RhSi (space group P21/c) by r²SCAN + spin-orbit coupling (remark: The undoped crystal's own electrons and holes change the coefficient by 10 μV/K or more up to 10²⁰ per cm³ at 300 K, up to 10²¹ at 600 K and up to 10²¹ at 900 K, and the second set's often at heavier doping and lower temperature too. Those values, of which some even have their sign reversed, hang on the overlap, and on giving electrons and holes the same relaxation time. HSE06 gives these bands no gap) -> undoped Seebeck coefficient (300 K) -4 μV/K, undoped Seebeck coefficient (600 K) -14 μV/K, undoped Seebeck coefficient (900 K) -20 μV/K
ZrSn<sub>2</sub>Se<sub>4</sub> (space group Pbam) by r²SCAN + spin-orbit coupling (remark: The undoped crystal's own electrons and holes change the coefficient by 10 μV/K or more up to 10¹⁸ per cm³ at 600 K and up to 10¹⁹ at 900 K, and the second set's often at heavier doping and lower temperature too. Those values hang on the gap, and on giving electrons and holes the same relaxation time. r2SCAN usually makes a gap too narrow. HSE06 gives these bands a gap of 0.99 eV) -> undoped Seebeck coefficient (a, 600 K) 623 μV/K, undoped Seebeck coefficient (a, 900 K) 461 μV/K, undoped Seebeck coefficient (b, 600 K) 631 μV/K, undoped Seebeck coefficient (b, 900 K) 470 μV/K, undoped Seebeck coefficient (c, 600 K) -411 μV/K, undoped Seebeck coefficient (c, 900 K) -283 μV/K
AgBi<sub>2</sub>CuO<sub>2</sub>Se<sub>2</sub> (space group P-4m2) by r²SCAN + spin-orbit coupling (remark: The undoped crystal's own electrons and holes change the coefficient by 10 μV/K or more up to 10¹⁹ per cm³ at 600 K and up to 10²⁰ at 900 K, and the second set's often at heavier doping and lower temperature too. Those values, of which some even have their sign reversed, hang on the gap, and on giving electrons and holes the same relaxation time. r2SCAN usually makes a gap too narrow. HSE06 gives these bands a gap of 0.83 eV) -> undoped Seebeck coefficient (a, 300 K) -275 μV/K, undoped Seebeck coefficient (a, 600 K) -185 μV/K, undoped Seebeck coefficient (a, 900 K) -156 μV/K, undoped Seebeck coefficient (c, 300 K) -265 μV/K, undoped Seebeck coefficient (c, 600 K) -105 μV/K, undoped Seebeck coefficient (c, 900 K) -42 μV/K
InNbO3 (space group R-3) by HSE06 + spin-orbit coupling -> undoped Seebeck coefficient (a, 900 K) 506 μV/K, undoped Seebeck coefficient (c, 900 K) 290 μV/K
CoGeS (space group P2<sub>1</sub>/c) by r²SCAN + spin-orbit coupling (remark: The undoped crystal's own electrons and holes change the coefficient by 10 μV/K or more up to 10¹⁸ per cm³ at 300 K, up to 10²⁰ at 600 K and up to 10²⁰ at 900 K, and the second set's often at heavier doping and lower temperature too. Those values hang on the gap, and on giving electrons and holes the same relaxation time. r2SCAN usually makes a gap too narrow. HSE06 gives these bands a gap of 0.39 eV) -> undoped Seebeck coefficient (best conducting, 300 K) 289 μV/K, undoped Seebeck coefficient (best conducting, 600 K) 179 μV/K, undoped Seebeck coefficient (best conducting, 900 K) 134 μV/K, undoped Seebeck coefficient (second, 300 K) 312 μV/K, undoped Seebeck coefficient (second, 600 K) 177 μV/K, undoped Seebeck coefficient (second, 900 K) 28 μV/K
Ba<sub>2</sub>SnSbAs (space group P2<sub>1</sub>/m) by HSE06 + spin-orbit coupling -> undoped Seebeck coefficient (300 K) -284 μV/K, undoped Seebeck coefficient (600 K) -182 μV/K, undoped Seebeck coefficient (900 K) -152 μV/K
HfZr2Pd4Sb4 (space group I-42m) by HSE06 + spin-orbit coupling -> undoped Seebeck coefficient (a, 600 K) -121 μV/K, undoped Seebeck coefficient (a, 900 K) -36 μV/K, undoped Seebeck coefficient (c, 600 K) -147 μV/K, undoped Seebeck coefficient (c, 900 K) -183 μV/K
rocksalt TbSb by HSE06 -> undoped Seebeck coefficient (300 K) -4 μV/K, undoped Seebeck coefficient (600 K) -8 μV/K, undoped Seebeck coefficient (900 K) -12 μV/K
KAgSe (space group P4/nmm) by r²SCAN + spin-orbit coupling (remark: The undoped crystal's own electrons and holes change the coefficient by 10 μV/K or more up to 10¹⁸ per cm³ at 900 K, and the second set's often at heavier doping and lower temperature too. Those values hang on the gap, and on giving electrons and holes the same relaxation time. r2SCAN usually makes a gap too narrow. HSE06 gives these bands a gap of 1.34 eV) -> undoped Seebeck coefficient (a, 600 K) -391 μV/K, undoped Seebeck coefficient (a, 900 K) -252 μV/K, undoped Seebeck coefficient (c, 600 K) -824 μV/K, undoped Seebeck coefficient (c, 900 K) -576 μV/K
ordered CdTe<sub>0.5</sub>Se<sub>0.25</sub>S<sub>0.25</sub> (space group I-42m) by HSE06 + spin-orbit coupling -> undoped Seebeck coefficient (a, 600 K) -619 μV/K, undoped Seebeck coefficient (a, 900 K) -423 μV/K, undoped Seebeck coefficient (c, 600 K) -787 μV/K, undoped Seebeck coefficient (c, 900 K) -527 μV/K
MgIn<sub>2</sub>Te<sub>2</sub>Se<sub>2</sub> (space group C2) by r²SCAN + spin-orbit coupling -> undoped Seebeck coefficient (best conducting, 900 K) -72 μV/K, undoped Seebeck coefficient (second, 900 K) -616 μV/K, undoped Seebeck coefficient (third, 900 K) -790 μV/K
InSbS (space group Cm) by r²SCAN + spin-orbit coupling (remark: The undoped crystal's own electrons and holes change the coefficient by 10 μV/K or more up to 10¹⁸ per cm³ at 900 K, and the second set's often at heavier doping and lower temperature too. Those values hang on the gap, and on giving electrons and holes the same relaxation time. r2SCAN usually makes a gap too narrow. HSE06 gives these bands a gap of 1.22 eV) -> undoped Seebeck coefficient (600 K) -282 μV/K, undoped Seebeck coefficient (900 K) -201 μV/K
La<sub>3</sub>SbN<sub>2</sub> (space group Pmmn) by HSE06 + spin-orbit coupling -> undoped Seebeck coefficient (c, 300 K) -117 μV/K, undoped Seebeck coefficient (c, 600 K) -69 μV/K, undoped Seebeck coefficient (c, 900 K) -63 μV/K
BeZnSn<sub>2</sub>As<sub>4</sub> (space group I-4) by HSE06 + spin-orbit coupling -> undoped Seebeck coefficient (a, 600 K) -416 μV/K, undoped Seebeck coefficient (a, 900 K) -250 μV/K, undoped Seebeck coefficient (c, 600 K) -209 μV/K, undoped Seebeck coefficient (c, 900 K) -3 μV/K
erniggliite (Tl<sub>2</sub>SnAs<sub>2</sub>S<sub>6</sub>) by r²SCAN + spin-orbit coupling (remark: The undoped crystal's own electrons and holes change the coefficient by 10 μV/K or more up to 10¹⁸ per cm³ at 900 K, and the second set's often at heavier doping and lower temperature too. Those values hang on the gap, and on giving electrons and holes the same relaxation time. r2SCAN usually makes a gap too narrow. HSE06 gives these bands a gap of 1.64 eV) -> undoped Seebeck coefficient (a, 900 K) -436 μV/K, undoped Seebeck coefficient (c, 900 K) -60 μV/K
ZrCuSiAs (space group P4/nmm) by r²SCAN + spin-orbit coupling (remark: The undoped crystal's own electrons and holes change the coefficient by 10 μV/K or more up to 10²¹ per cm³ at 300 K, up to 10²¹ at 600 K and up to 10²¹ at 900 K, and the second set's often at heavier doping and lower temperature too. Those values, of which some even have their sign reversed, hang on the overlap, and on giving electrons and holes the same relaxation time. r2SCAN can close a real gap. HSE06 gives these bands no gap) -> undoped Seebeck coefficient (600 K) -14 μV/K, undoped Seebeck coefficient (900 K) -18 μV/K
cobaltite (CoAsS) by r²SCAN + spin-orbit coupling (remark: The undoped crystal's own electrons and holes change the coefficient by 10 μV/K or more up to 10¹⁸ per cm³ at 900 K, and the second set's often at heavier doping and lower temperature too. Those values hang on the gap, and on giving electrons and holes the same relaxation time. r2SCAN usually makes a gap too narrow. HSE06 gives these bands a gap of 1.73 eV) -> undoped Seebeck coefficient (a, 600 K) 468 μV/K, undoped Seebeck coefficient (a, 900 K) 175 μV/K, undoped Seebeck coefficient (b, 600 K) 394 μV/K, undoped Seebeck coefficient (b, 900 K) 116 μV/K, undoped Seebeck coefficient (c, 600 K) 395 μV/K, undoped Seebeck coefficient (c, 900 K) 102 μV/K
IrGa<sub>2</sub> (space group Cmcm) by HSE06 + spin-orbit coupling -> undoped Seebeck coefficient (300 K) 1 μV/K, undoped Seebeck coefficient (600 K) 3 μV/K, undoped Seebeck coefficient (900 K) 5 μV/K
CuAu<sub>2</sub>InO<sub>6</sub> (space group C2/c) by HSE06 + spin-orbit coupling -> undoped Seebeck coefficient (900 K) -448 μV/K
Ba<sub>3</sub>SnO (space group Imma) by r²SCAN + spin-orbit coupling (remark: The undoped crystal's own electrons and holes change the coefficient by 10 μV/K or more up to 10¹⁹ per cm³ at 300 K, up to 10²⁰ at 600 K and up to 10²⁰ at 900 K, and the second set's often at heavier doping and lower temperature too. Those values hang on the gap, and on giving electrons and holes the same relaxation time. r2SCAN can close a real gap) -> undoped Seebeck coefficient (c, 600 K) 30 μV/K, undoped Seebeck coefficient (c, 900 K) 30 μV/K
Ba<sub>2</sub>BiO<sub>4</sub> (space group P1) by HSE06 + spin-orbit coupling -> undoped Seebeck coefficient (best conducting, 300 K) -310 μV/K, undoped Seebeck coefficient (best conducting, 600 K) -182 μV/K, undoped Seebeck coefficient (best conducting, 900 K) -142 μV/K, undoped Seebeck coefficient (second, 300 K) -287 μV/K, undoped Seebeck coefficient (second, 600 K) -165 μV/K, undoped Seebeck coefficient (second, 900 K) -132 μV/K
CdIn<sub>4</sub>P<sub>4</sub>Se (space group R3m) by r²SCAN + spin-orbit coupling (remark: The undoped crystal's own electrons and holes change the coefficient by 10 μV/K or more up to 10¹⁸ per cm³ at 900 K, and the second set's often at heavier doping and lower temperature too. Those values hang on the gap, and on giving electrons and holes the same relaxation time. r2SCAN usually makes a gap too narrow. HSE06 gives these bands a gap of 1.24 eV) -> undoped Seebeck coefficient (a, 600 K) -540 μV/K, undoped Seebeck coefficient (a, 900 K) -360 μV/K, undoped Seebeck coefficient (c, 600 K) -754 μV/K, undoped Seebeck coefficient (c, 900 K) -487 μV/K
NbRuP (space group Pnma) by HSE06 + spin-orbit coupling -> undoped Seebeck coefficient (c, 300 K) 9 μV/K, undoped Seebeck coefficient (c, 600 K) 19 μV/K, undoped Seebeck coefficient (c, 900 K) 26 μV/K
CuZn<sub>2</sub>GaTe<sub>4</sub> (space group I-42m) by r²SCAN + spin-orbit coupling (remark: The undoped crystal's own electrons and holes change the coefficient by 10 μV/K or more up to 10¹⁸ per cm³ at 900 K, and the second set's often at heavier doping and lower temperature too. Those values hang on the gap, and on giving electrons and holes the same relaxation time. r2SCAN usually makes a gap too narrow. HSE06 gives these bands a gap of 1.54 eV) -> undoped Seebeck coefficient (a, 600 K) -318 μV/K, undoped Seebeck coefficient (a, 900 K) -195 μV/K, undoped Seebeck coefficient (c, 600 K) -189 μV/K, undoped Seebeck coefficient (c, 900 K) -54 μV/K
YInSeS (space group P-6m2) by HSE06 + spin-orbit coupling -> undoped Seebeck coefficient (600 K) 528 μV/K, undoped Seebeck coefficient (900 K) 378 μV/K
LaRhC<sub>2</sub> (space group P4<sub>1</sub>) by HSE06 + spin-orbit coupling -> undoped Seebeck coefficient (300 K) 68 μV/K, undoped Seebeck coefficient (600 K) 58 μV/K, undoped Seebeck coefficient (900 K) 43 μV/K
low-temperature Mg<sub>2</sub>NiH<sub>4</sub> by r²SCAN + spin-orbit coupling -> undoped Seebeck coefficient (best conducting, 900 K) -645 μV/K, undoped Seebeck coefficient (second, 900 K) -258 μV/K, undoped Seebeck coefficient (third, 900 K) -291 μV/K
HgAsP (space group R3m) by HSE06 + spin-orbit coupling -> undoped Seebeck coefficient (600 K) -214 μV/K, undoped Seebeck coefficient (900 K) -163 μV/K
LaAs<sub>2</sub>P<sub>3</sub> (space group P2<sub>1</sub>/m) by HSE06 + spin-orbit coupling -> undoped Seebeck coefficient (best conducting, 600 K) -135 μV/K, undoped Seebeck coefficient (best conducting, 900 K) 145 μV/K, undoped Seebeck coefficient (second, 600 K) 173 μV/K, undoped Seebeck coefficient (second, 900 K) -117 μV/K
Tl2HgGeTe4 (space group I-42m) by r²SCAN + spin-orbit coupling (remark: The undoped crystal's own electrons and holes change the coefficient by 10 μV/K or more up to 10¹⁹ per cm³ at 300 K, up to 10²⁰ at 600 K and up to 10²⁰ at 900 K, and the second set's often at heavier doping and lower temperature too. Those values, of which some even have their sign reversed, hang on the gap, and on giving electrons and holes the same relaxation time. r2SCAN usually makes a gap too narrow. HSE06 gives these bands a gap of 0.32 eV) -> undoped Seebeck coefficient (a, 300 K) -108 μV/K, undoped Seebeck coefficient (a, 600 K) -96 μV/K, undoped Seebeck coefficient (a, 900 K) -102 μV/K, undoped Seebeck coefficient (c, 300 K) -300 μV/K, undoped Seebeck coefficient (c, 600 K) -225 μV/K, undoped Seebeck coefficient (c, 900 K) -188 μV/K
Ca<sub>3</sub>GeO (space group Pnma) by r²SCAN + spin-orbit coupling (remark: The undoped crystal's own electrons and holes change the coefficient by 10 μV/K or more up to 10¹⁸ per cm³ at 600 K and up to 10¹⁹ at 900 K, and the second set's often at heavier doping and lower temperature too. Those values hang on the gap, and on giving electrons and holes the same relaxation time. r2SCAN usually makes a gap too narrow. HSE06 gives these bands a gap of 0.65 eV) -> undoped Seebeck coefficient (a, 900 K) 24 μV/K
SrZn<sub>2</sub>As<sub>2</sub> (space group P-3m1) by HSE06 + spin-orbit coupling -> undoped Seebeck coefficient (600 K) -359 μV/K, undoped Seebeck coefficient (900 K) -266 μV/K